First-principles data

r2SCAN+rVV10 run on Ga2Ge3Bi5 (Pm) finished: formation energy per atom = 0.06 eV atom⁻¹
PET-MAD-S 1.6 (machine-learned potential) run on MgTa2Sn (P4/mmm) finished: formation energy per atom = 0.09 eV atom⁻¹